Computed values

compound, symmetry, functional, volume-normalized absorption cross section of a small nanosphere in water (400–700 nm) [μm²/μm³], volume-normalized absorption cross section of a small nanosphere in water (700–1350 nm) [μm²/μm³]
Au2CuMn, "P4/mmm, no. 123", r2SCAN meta-GGA, 26, 3.2
Mg23Ca6, "Fm-3m, no. 225", r2SCAN meta-GGA, 14, 2.6
Zn2Pd, "C2/c, no. 15", r2SCAN meta-GGA, 21, 4.9
AlPtIrMg, "F-43m, no. 216", r2SCAN meta-GGA, 20, 5.4
TiTa2Ru, I4/mmm, r2SCAN meta-GGA, 11, 4.7
Ta2ZrC3, "Immm, no. 71", r2SCAN meta-GGA, 23, 6.9
Pt2Ba2Ge, "C2/c, no. 15", r2SCAN meta-GGA, 19, 4.7
Pt2Sc5Sb, "I4/mcm, no. 140", r2SCAN meta-GGA, 17, 6.2
ScLa4Te5, "R-3m, no. 166", r²SCAN+rVV10, 18, 23
NbTi5C5, "C2/m, no. 12", r2SCAN meta-GGA, 14, 5.2
YLaAs2, "R-3m, no. 166", r²SCAN+rVV10, 11, 4.3
La3Rh2Cu4, C2/m, r2SCAN meta-GGA, 14, 5.5
VTi2Si6, "C222, no. 21", r2SCAN meta-GGA, 9.8, 5.5
AlNi5Sc12, "Immm, no. 71", r2SCAN meta-GGA, 19, 5.2
La2CoGaSn, P4/mmm, r2SCAN meta-GGA, 14, 5.1
Ir2Y3Si4, "C2/m, no. 12", r2SCAN meta-GGA, 14, 6.1
ordered W0.125Mo0.875, "R-3m, no. 166", r2SCAN meta-GGA, 8.9, 4.7
ordered Ba2SeBr0.5Cl0.5, "P2/m, no. 10", r²SCAN+rVV10, 5.3, 47
Zn4AuBa5, "P4/mmm, no. 123", r2SCAN meta-GGA, 42, 8.6
AuLaGe2, "Cmcm, no. 63", r2SCAN meta-GGA, 16, 5.1
RhNi3B2, "C2/m, no. 12", r2SCAN meta-GGA, 15, 5.9
TiMoAl6, P4/mmm, r2SCAN meta-GGA, 8.1, 2.4
CoSmAsO, "P4/nmm, no. 129", r2SCAN meta-GGA, 20, 6.8
CoNiSb4, P2/m, r2SCAN meta-GGA, 8.9, 3.7